ZnSn(BO3)2 (space group R-3); HSE06; magnetic moment: 0.0 μB/atom